F4 Rb1 Rh1 (space group I4/mcm, no. 140) by r2SCAN -> magnetic moment 0.00 μB per atom
Fe2 Pd1 Pt1 (space group Pmmm, no. 47), (1 1 0) surface, 8.7-Å-thick slab by vdW-DF -> magnetic moment 1.67 μB per atom
Al4 C4 Si1 (space group I4/m, no. 87) by r2SCAN -> magnetic moment 0.00 μB per atom
B13 Li3 N14 (space group Pc, no. 7) by r²SCANh -> magnetic moment 0.00 μB per atom